formula & space group & functional & remark & net moment [μB per formula unit] \\
\hline
tetragonal gadolinium scandium silicide (Gd2ScSi2) & P4/mbm & r2SCAN & - & 0.00 \\
trigonal CN3NaW3 & P-3m1 & r2SCAN & - & 0.00 \\
cubic perovskite monostrontium ruthenate & - & vdW-DF-cx & not the ground state & 1.70 \\
hexagonal Co2GePt2Si & P-6m2 & PBEsol & another spin order may be lower & 1.36 \\
cubic magnesium vanadium oxide (MgV4O8) & F-43m & revPBE & another spin order may be lower & 5.68 \\
tetragonal scandium hafnium tin nitride (Sc2Hf8Sn2N9) & P4/mmm & r2SCAN & the magnetic order is undecided & 0.58 \\
In4Sb3P & Pmm2 & r2SCAN+rVV10 & - & 0.00 \\
cubic tungsten iron cobalt carbide (W3FeCo2C) & Fd-3m & PBE & another spin order may be lower & 3.83 \\